Computed values

1. trigonal GaAl3N3Sb (space group P3m1, #156): rev-vdW-DF2 calculated band gap 0.00 eV
2. Ni4SnSb (space group P4mm), +3% shear strain between [001] and [110]: PBEsol+DMFT largest long-lived d-shell local moment in the paramagnetic state 0.087 μB, largest instantaneous d-shell magnetic moment 0.980 μB, effective mass enhancement 1.429